Simulation summary

crystal  space group  theory  direct absorption onset at α = 1 μm⁻¹ [eV]  calculated energy difference ΔE (absorption onset minus band gap) [eV]  direct absorption onset at α = 10 μm⁻¹ [eV]  589 nm absorption coefficient due to k-conserving transitions [per μm]  ideal solar cell efficiency for a 0.5 μm thick absorber with direct absorption only [%]
triclinic C12H14O3  No. 2  r2SCAN+rVV10 shifted to the HSE06 gap  5.32  0.10  5.78  0.00  0.0